Calculated properties

| crystal | symmetry | system | method | remark | result |
|---|---|---|---|---|---|
| TiRuAl2 | F-43m | at 8 GPa | HSE06 | - | atomic volume 13.6 Å^3/atom |
| GaInS₃ | Cmc2₁, No. 36 | sulfur-on-indium antisite defect | r2SCAN+rVV10 with HSE06 band edges | - | zero-phonon line for electron capture in charge state 0 1.38 eV; reorganization energy for electron capture by the q = 0 defect 0.68 eV; mean phonon energy ħω for electron capture at q = 0 25 meV; S (Huang–Rhys, lower bound) for e⁻ capture at q = 0 27.8; classical ΔEb for nonradiative electron capture at charge 0 0.18 eV; luminescence band maximum for radiative capture of an electron by the defect with charge 0 0.70 eV |
| chromium antimonate | Cmmm, No. 65 | - | r2SCAN+U | - | mean free path at which the normalized cumulative κph reaches 0.5 at 300 K in r²SCAN+U BTE calculations 94.1 nm; four-phonon contribution to the total scattering rate of heat-carrying phonons at 300 K (BTE, r2SCAN+U) 4.0 % |
| GaFeF₆ | R-3, No. 148 | - | r2SCAN+U | - | average Fe Bader charge 2.20 e; average Ga Bader charge 2.24 e; average F Bader charge -0.74 e |
| MnV₃Ta₂ | P6₃/mmc, No. 194 | - | r2SCAN | - | ε2^inter(0.5 eV) 47; ε2^inter(0.75 eV) 43; ε2^inter(1 eV) 45; ε2^inter(1.25 eV) 39; ε2^inter(1.5 eV) 41; ε2^inter(2 eV) 36 |
| Pt₂Ni₂Ti | P2/m, No. 10 | 1 + 1 superlattice | r2SCAN | - | mean Ni–neighbor distance (12 nearest neighbors) 2.680 angstrom; mean Pt–neighbor distance (12 nearest neighbors) 2.681 angstrom |
| TiNb14Ir | Cmmm | - | r2SCAN | - | titanium electric field gradient (Vzz) 3.35 ×10²¹ V/m²; EFG asymmetry parameter η at the Ti site 0.44; magnitude of e²qQ/h at the Ti site 20.0 MHz; highest nuclear quadrupole resonance frequency of titanium 4.20 MHz |
| SrZnPoO | P63mc | - | r2SCAN | - | E_above_hull 26 meV/atom; cohesive energy Ec 3.75 eV per atom; mass density 6.36 g/cm^3; ΔEf with SOC -1.622 eV per atom |
| bismuth disulfide | P2₁, No. 4 | p-type conduction | r2SCAN + SOC | The undoped crystal's own electrons and holes change the coefficient by 10 μV/K or more up to 10¹⁸ per cm³ at 600 K and up to 10¹⁹ at 900 K, and the second set's often at heavier doping and lower temperature too. Those values, of which some even have their sign reversed, hang on the gap, and on giving electrons and holes the same relaxation time. r2SCAN usually makes a gap too narrow. HSE06 gives these bands a gap of 0.96 eV | thermopower at 600 K for a doping level of 1e+18 cm⁻³ 664 μV/K; thermopower at 600 K for a doping level of 1e+19 cm⁻³ 495 μV/K; thermopower at 600 K for a doping level of 1e+20 cm⁻³ 300 μV/K; thermopower at 600 K for a doping level of 1e+21 cm⁻³ 118 μV/K |
| MnAsS₄ | C2/m, No. 12 | - | r2SCAN+rVV10 | without LO-TO splitting | top zone-centre optical mode 383 1/cm |
| CeCo4B4-type erbium rhodium boride | - | - | r2SCAN | - | Re(ε) at 633 nm -0.55; imaginary part of the dielectric function at 633 nm 20 |
| In₂Ni₂Sc | P-3m1, No. 164 | - | r2SCAN | - | ε2^inter(0.5 eV) 27; ε2^inter(0.75 eV) 13; ε2^inter(1 eV) 12; ε2^inter(1.25 eV) 17; ε2^inter(1.5 eV) 18; ε2^inter(2 eV) 18 |
| AlCuMnLi | F-43m, No. 216 | (110) face | r2SCAN | - | γ_surf 1.38 J/m2 |
| SiONH | P-62c | - | r2SCAN+rVV10 | - | mass density 2.00 g/cm^3; energy relative to competing phases 33 meV/atom; cohesive energy Ec 5.33 eV per atom |
| HfTaTeSSe2 | Pm | +2.4% biaxial strain in the (001) plane, other dimensions held | MVS | - | electronic density of states near the Fermi level (within about 0.4 eV) 0.455 states/eV per atom |
| In₂PdLa₂ | C2/m, No. 12 | (010) face, 4.0 Å film | r2SCAN | - | γ_surf 0.94 J/m2 |
| SnSr₂BaN | P2/m, No. 10 | rubidium dopant on a barium site, 1 in 6 | r2SCAN | doubtful: it includes the strain energy of another functional's geometry | ΔE_sub 2.21 eV |
| nickel digermanide | Cmce, No. 64 | - | r2SCAN | - | percent expansion of the a axis for 1% volume expansion 0.39; axial strain εb (%) at a volume strain of 1% 0.29; percent change in lattice parameter c per 1% change in volume 0.32 |
| stannite Cu2HgSiTe4 | I-42m | at 300 K | r2SCAN+rVV10 | - | cubic anharmonicity of the forces at classical thermal amplitudes as a percentage of the harmonic term 22; four-phonon share of heat-carrying phonon scattering in per cent 22; off-diagonal contribution to lattice thermal conductivity in percent 3 |
| Pu₃CaRb₄O₈ | R-3m, No. 166 | - | r2SCAN | - | computed band gap Eg of the nonmetallic spin channel 4.30 eV |
| Sc₂YTe₄ | C2/m, No. 12 | (20-1) face, top layer Te, then Sc | r2SCAN+rVV10 | - | workfunction 4.01 eV |
| AuNi₄Lu | F-43m, No. 216 | - | HSE06 | - | softest optical mode frequency at q = 0 (negative if unstable) 109.1 1/cm |
| NpTl₂Cl₆ | P2₁/c, No. 14 | - | r2SCAN+U | - | minimum Np–Cl interatomic distance 2.61 angstrom; minimum Tl–Cl interatomic distance 3.23 angstrom |
| UFrCl₅ | C2/m, No. 12 | - | r2SCAN+U | - | E_above_hull 18 meV/atom; mass density 4.42 g/cm^3 |
| portlandite slaked lime | - | - | HSEsol | - | computed bandgap energy 5.97 eV |
| PtSnZrS₆ | P3m1, No. 156 | +2.25% shear strain between [1-100] and [0001] | rVV10 | - | energy difference ΔE with respect to the unstrained lattice 0.395 meV/atom; shear stress component 0.242 GPa |
| lead hafnate | R3c, No. 161 | silver dopant on a lead site, 1 in 6 | PBEsol | - | ΔE_sub 3.31 eV |
| lithium phosphate monobasic | Pna2₁, No. 33 | p-type conduction | r2SCAN + SOC | The holes are so heavy that they may hop rather than move in bands, which the calculation assumes | thermopower at 900 K for a doping level of 1e+18 cm⁻³ 835 μV/K; thermopower at 900 K for a doping level of 1e+19 cm⁻³ 637 μV/K; thermopower at 900 K for a doping level of 1e+20 cm⁻³ 438 μV/K; thermopower at 900 K for a doping level of 1e+21 cm⁻³ 236 μV/K |
| MnH2Se2O8 | P21/c | - | r2SCAN+U | - | highest spin moment in any atom-centred sphere 4.24 Bohr magnetons; energy difference E_non-AM − EAM between the most stable non-altermagnetic and altermagnetic orders -4.5 meV per magnetic atom |
| 2H-molybdenum disulphide | P6₃/mmc, No. 194 | phosphorus-titanium pair (P_S–Ti_Mo) | r2SCAN | - | binding energy Eb for P_S⁻¹ + Ti_Mo⁰ ⇌ (P_S–Ti_Mo)⁻¹ (isolated defects minus complex) -0.32 eV; binding energy Eb for P_S⁻¹ + Ti_Mo⁻¹ ⇌ (P_S–Ti_Mo)⁻² (isolated defects minus complex) -0.71 eV |
| PdAg₅ | R32, No. 155 | - | AM05 | - | electronic density of states near the Fermi level (within about 0.2 eV) 0.291 states/eV per atom |
| ordered Hg₀.₂₅Cd₀.₇₅Te | P-43m, No. 215 | p-type conduction | HSE06 + SOC | - | max. power factor/τ (Seebeck magnitude ≥ 100 μV/K, T = 900 K) 30 ×10¹⁰ W/(m K² s) |